Calculations on a Ge substitutional on Sb in Cs3SbTe3 [R3m, #160] (site fraction 1/4) with PBEsol yield a substitutional energy of 0.59 eV.